Compound	Symmetry	Functional	Result
Ni2VO4	Fd-3m	r²SCAN	cell volume V (Z = 8) 560.0 Å³
NaS	P-6m2	PET-MAD-S 1.6 (machine-learned potential)	cell volume V (4 atoms) 89.37 Å³
Zr2Ni	I4/mcm	PET-OMAD-S (machine-learned potential)	cell volume V 212.1 Å³; number of atoms in the cell 12; volume per atom 17.67 Å³
KYSe2	R3m	LDA	cell volume V (hexagonal axes) 328.0 Å³; number of atoms in the cell 12
KBeBr3	Immm	r2SCAN+rVV10	cell volume V 579.2 Å³; number of atoms in the cell 20
Rh2Zn3Ga2	C2/m	r²SCAN	cell volume V 192.6 Å³; number of formula units Z 2; volume per atom 13.76 Å³
Sc2GeSi	P2_1/m	r²SCAN	cell volume V 148.4 Å³; number of formula units Z 2; volume per atom 18.55 Å³
V2MoCu	Fm-3m	vdW-DF2	cell volume V 234.8 Å³; number of formula units Z 4